First-principles data

Ag4In5Ga (C2/m, No. 12) was studied in DFT (r2SCAN), where its electronic density of states at the Fermi level N(EF) equals 0.35 per eV per atom.

CuRh2Se4 (Fd-3m) was studied in DFT (r2SCAN), where its electronic density of states at the Fermi level N(EF) equals 0.75 per eV per atom.

Ta2Nb4Ga3C3 (C2/c, No. 15) was studied in DFT (r2SCAN), where its electronic density of states at the Fermi level N(EF) equals 0.41 per eV per atom.

Zr5Co2Ir (I4/mcm, No. 140) was studied in DFT (r2SCAN), where its electronic density of states at the Fermi level N(EF) equals 0.88 per eV per atom.

Within DFT (r2SCAN), Mn3Pd2Pt3 (Cmmm, No. 65) is found to have an electronic density of states at the Fermi level N(EF) of 0.46 per eV per atom.

Ba5CaMg4 (P4/mmm, No. 123) was studied in DFT (r2SCAN), where its electronic density of states at the Fermi level N(EF) equals 0.85 per eV per atom.

Ca2AuAl7 (P4mm, No. 99) was studied in DFT (r2SCAN), where its electronic density of states at the Fermi level N(EF) equals 0.24 per eV per atom.

Within DFT (r2SCAN), Ta3CoGa2C (Fd-3m) is found to have an electronic density of states at the Fermi level N(EF) of 0.37 per eV per atom.

Within DFT (r2SCAN), HfNi9Si2 (P4/mmm, No. 123) is found to have an electronic density of states at the Fermi level N(EF) of 0.39 per eV per atom.

Within DFT (r2SCAN), Sr2AgIn4Ga3 (P-4m2) is found to have an electronic density of states at the Fermi level N(EF) of 0.27 per eV per atom.

HfZr2Ni4Si4 (Immm) was studied in DFT (r2SCAN), where its electronic density of states at the Fermi level N(EF) equals 0.24 per eV per atom.

Nb2Fe3Pt4 (C2/m) was studied in DFT (r2SCAN), where its electronic density of states at the Fermi level N(EF) equals 0.60 per eV per atom.

Zr6MoZn5 (Cmmm, No. 65) was studied in DFT (r2SCAN), where its electronic density of states at the Fermi level N(EF) equals 0.66 per eV per atom.

Mg3Cu2Ga9 (Immm) was studied in DFT (r2SCAN), where its electronic density of states at the Fermi level N(EF) equals 0.27 per eV per atom.

Within DFT (r2SCAN), Pd7SnAs2 (I4/mmm, No. 139) is found to have an electronic density of states at the Fermi level N(EF) of 0.53 per eV per atom.

Within DFT (r2SCAN), Sc3TiIn4 (P4/mmm) is found to have an electronic density of states at the Fermi level N(EF) of 0.46 per eV per atom.

Sc3GaAl2 (P4/mmm, No. 123) was studied in DFT (r2SCAN), where its electronic density of states at the Fermi level N(EF) equals 0.38 per eV per atom.

Ti5Nb5As6 (Amm2, No. 38) was studied in DFT (r2SCAN), where its electronic density of states at the Fermi level N(EF) equals 0.57 per eV per atom.

YSc2Zr3N6 (C2/m, No. 12) was studied in DFT (r2SCAN), where its electronic density of states at the Fermi level N(EF) equals 0.25 per eV per atom.

La2ScCu2 (P4/mbm, No. 127) was studied in DFT (r2SCAN), where its electronic density of states at the Fermi level N(EF) equals 1.01 per eV per atom.

Ca2Au4Ga3Sb (P-4m2, No. 115) was studied in DFT (r2SCAN), where its electronic density of states at the Fermi level N(EF) equals 0.44 per eV per atom.

Hf2MoAl (Fm-3m, No. 225) was studied in DFT (r2SCAN), where its electronic density of states at the Fermi level N(EF) equals 0.56 per eV per atom.

Ce2AgP2N (C2/m, No. 12) was studied in DFT (r2SCAN), where its electronic density of states at the Fermi level N(EF) equals 0.95 per eV per atom.

Within DFT (r2SCAN), IrCuZn3 (C2/m) is found to have an electronic density of states at the Fermi level N(EF) of 0.22 per eV per atom.

Within DFT (r2SCAN), ScCoCuIn (F-43m, No. 216) is found to have an electronic density of states at the Fermi level N(EF) of 0.43 per eV per atom.

La3Pd4Zn4 (Immm, No. 71) was studied in DFT (r2SCAN), where its electronic density of states at the Fermi level N(EF) equals 0.49 per eV per atom.

La5Zn5Ga2 (C2/m) was studied in DFT (r2SCAN), where its electronic density of states at the Fermi level N(EF) equals 0.84 per eV per atom.

TaFeSi (P-62m) was studied in DFT (r2SCAN), where its electronic density of states at the Fermi level N(EF) equals 0.42 per eV per atom.

Within DFT (r2SCAN), Cu14AuZn (Amm2, No. 38) is found to have an electronic density of states at the Fermi level N(EF) of 0.29 per eV per atom.

La2In3Ga (Pmm2, No. 25) was studied in DFT (r2SCAN), where its electronic density of states at the Fermi level N(EF) equals 0.47 per eV per atom.

Within DFT (r2SCAN), Y4AuSe3 (Cmmm, No. 65) is found to have an electronic density of states at the Fermi level N(EF) of 0.56 per eV per atom.

Within r2SCAN+rVV10, BiSn5Se7 (Cmcm, No. 63) is found to have an electronic density of states at the Fermi level N(EF) of 0.37 per eV per atom.